Compound & Symmetry & Case & Functional & Remark & Result \\
\hline
crystalline Al/amorphous Al$_{2}$O$_{3}$ interface & - & - & r2SCAN with HSE06 band edges & a learned potential made the glass; doubtful & hole Schottky barrier 5.024 eV \\
trigonal LiMgAlF$_{6}$ & P321, no. 150 & T = 300 K & r2SCAN meta-GGA & - & phonon frequency below which 50% of the heat is carried for a grain size of 100 nm 89 cm⁻¹; phonon frequency below which 90% of the heat is carried for a grain size of 100 nm 231 cm⁻¹ \\
monoclinic SnZnS$_{2}$ & Cm, no. 8 & 2D slab, 2 layers thick & HSE06+D3 & doubtful & VBM depth below vacuum 6.34 eV \\
triclinic Sc(NH$_{3}$)$_{2}$Cl$_{3}$ & P$\bar{1}$, no. 2 & - & r2SCAN+rVV10 & - & n(Sc 3d) per atom summed over filled states 1.2; occupied Sc 3d band centre relative to the VBM -1.74 eV; n(N 2p) per atom summed over filled states 4.3; occupied N 2p band centre relative to the VBM -4.37 eV; n(H 1s) per atom summed over filled states 0.4; occupied H 1s band centre relative to the VBM -5.70 eV \\
tetragonal TbCr$_{4}$Al$_{8}$ & I4/mmm, no. 139 & - & r2SCAN meta-GGA & - & stiffness coefficient c$_{11}$ 235 GPa; stiffness coefficient c$_{12}$ 29.3 GPa; stiffness coefficient c$_{13}$ 41.5 GPa; stiffness coefficient c$_{33}$ 189 GPa; stiffness coefficient c$_{44}$ 88.7 GPa; stiffness coefficient c$_{66}$ 75.0 GPa \\
Li2ScMgSnSb & R3m & - & Boltzmann equation in r2SCAN & - & wave-like tunneling fraction of the lattice thermal conductivity at room temperature from the Boltzmann transport equation with r2SCAN 8.86 %; average phonon linewidth-to-frequency ratio at room temperature from the Boltzmann transport equation with r2SCAN 7.85 % \\
tetragonal MgSn$_{4}$Te$_{5}$ & I4/m, no. 87 & - & MACE-MPA-0 (machine-learned potential) & - & mean atomic volume 31.8 Å³ per atom \\
tetragonal SrLa$_{2}$Ni$_{2}$ & P4/mbm, no. 127 & - & r2SCAN meta-GGA & - & mean atomic volume 26.6 Å³ per atom \\
cubic Mn$_{7}$Fe$_{9}$ & Pm$\bar{3}$m, no. 221 & - & DFT (PBEsol) & - & lattice parameter a 5.549 Å \\
rutile-type vanadium(II) fluoride & - & - & r2SCAN meta-GGA & - & compression modulus 109 GPa \\
LaYZn₂Ge₂ & No. 194 & - & r2SCAN meta-GGA & - & σ$_{abs}$/V for a small spherical nanoparticle in water at λ = 400–700 nm 12 μm²/μm³; σ$_{abs}$/V for a small spherical nanoparticle in water at λ = 700–1350 nm 3.2 μm²/μm³ \\
rhombohedral Cs$_{2}$ScInBr$_{6}$ & R$\bar{3}$, no. 148 & - & r2SCAN+rVV10 & - & in-plane (ab) electron effective mass 2.7 m_0; m$_{e}$*[001] 3.8 m_0 \\